Computed values

According to DFT-PBE, antifluorite Li2S has a unit-cell volume (12 atoms) of 185.8 Å³ and a volume per atom of 15.48 Å³.

According to r2SCAN+U, Ba2YMoO6 (space group C2/m) has a cell volume (Z = 4) of 595.6 Å³ and a volume per atom of 14.89 Å³.

At the DFT-PBE level, Ta2O5 (space group Pbam) shows a cell volume (Z = 2) of 249.5 Å³ and a volume per atom of 17.82 Å³.

According to DFT-r2SCAN, Ag2Zn5 (space group R-3m) has a unit cell volume (hexagonal axes, Z = 3) of 315.8 Å³ and a volume per atom of 15.04 Å³.

At the r2SCAN0 level, Ba3Ta2Se9 (space group P2_1/c) shows a conventional cell volume (Z = 4) of 1628 Å³.

At the DFT-PBE level, Nb6Mn3Ni3C2 (space group Imm2) shows a cell volume V of 742.6 Å³, a number of atoms in the cell of 56 and a volume per atom of 13.26 Å³.

At the DFT-r2SCAN level, NbFe4Al (space group F-43m) shows a cell volume V (24 atoms) of 313.2 Å³.

At the DFT-r2SCAN level, AcPd2Tl (space group Pmma) shows a unit cell volume of 191.0 Å³ and a number of formula units Z of 2.